Calculations on 1T-vanadium(II) chloride with DFT (PBEsol) yield a cell volume of 64.23 Å³, a number of atoms in the cell of 3 and a volume per atom of 21.41 Å³.
With DFT (PBEsol), we obtain for Au6NiPd (I4/mmm) a cell volume (Z = 2) of 253.8 Å³ and a volume per atom of 15.87 Å³.
With r²SCAN+rVV10, we obtain for C40H24F4N2O8Ru2 (P-1) a cell volume of 948.0 Å³ and a number of formula units Z of 1.
Calculations on Cd3S2Se (P3m1) with PET-MAD-S 1.6 (machine-learned potential) yield a cell volume (6 atoms) of 158.8 Å³ and a volume per atom of 26.47 Å³.
With MACE-MPA-0+D3(BJ) (machine-learned potential), we obtain for Ba3O5Sn (I4/mcm) a cell volume of 674.7 Å³, a number of formula units Z of 4 and a volume per atom of 18.74 Å³.
With vdW-DF-cx, we obtain for AuCa2Zn2 (Immm) a cell volume of 214.6 Å³ and a number of formula units Z of 2.
Calculations on galena (lead(II) sulfide) (Fm-3m) with PW91 yield a cell volume of 215.8 Å³ and a number of atoms in the cell of 8.
With r²SCAN+rVV10, we obtain for alpha-beryllium chloride (Ibam) a cell volume of 257.8 Å³ and a number of atoms in the cell of 12.
Calculations on Al4NiRhRu2 (P4mm) with DFT (PBEsol) yield a cell volume (8 atoms) of 102.7 Å³.
With hybrid DFT (HSE06), we obtain for AgAl2CuS3Te (Pm) a cell volume of 361.8 Å³ and a number of atoms in the cell of 16.
Calculations on GaNbO4 (gallium niobate) (I41md) with DFT (r2SCAN) yield a cell volume (24 atoms) of 260.8 Å³.
Calculations on AsIn6P5 (C222) with SevenNet-0 (machine-learned potential) yield a cell volume of 643.0 Å³ and a number of formula units Z of 2.
Calculations on IrMn3Zr2 (R-3m) with DFT (r2SCAN) yield a cell volume (hexagonal axes, Z = 3) of 293.9 Å³.
With DFT (PBE), we obtain for MgCo2Ni2B4 (P-4m2) a cell volume (Z = 2) of 168.3 Å³.
With optB86b-vdW, we obtain for Ac4H2P2STe (R3m) a cell volume (hexagonal axes, Z = 3) of 769.8 Å³ and a volume per atom of 25.66 Å³.
With AM05, we obtain for KO6Os2 (Fd-3m) a cell volume of 1032 Å³, a number of formula units Z of 8 and a volume per atom of 14.34 Å³.
Calculations on Au8NbV (Cmmm) with SCAN+rVV10 yield a cell volume of 333.8 Å³, a number of formula units Z of 2 and a volume per atom of 16.69 Å³.
Calculations on Nb2PtTe6 (C2/m) with r²SCAN+rVV10 yield a cell volume (18 atoms) of 491.5 Å³ and a volume per atom of 27.31 Å³.
Calculations on Ti2SiN (P63/mmc) with DFT (r2SCAN) yield a cell volume of 97.84 Å³ and a number of formula units Z of 2.
With MACE-MPA-0 (machine-learned potential), we obtain for CoPt12Rh3 (P4/mmm) a cell volume (16 atoms) of 242.7 Å³ and a volume per atom of 15.17 Å³.
With DFT (r2SCAN), we obtain for NOZr3 (R-3) a cell volume (hexagonal axes, Z = 6) of 432.6 Å³.
Calculations on CuO8Zn7 (P4/mmm) with DFT (PBEsol) yield a cell volume (16 atoms) of 154.1 Å³.
Calculations on AsO2 (arsenic dioxide) (Im-3m) with SCAN+rVV10 yield a cell volume of 404.3 Å³, a number of atoms in the cell of 36 and a volume per atom of 11.23 Å³.
With r²SCAN+rVV10, we obtain for Ca2ZrN2 (P-3m1) a cell volume (Z = 1) of 86.00 Å³ and a volume per atom of 17.20 Å³.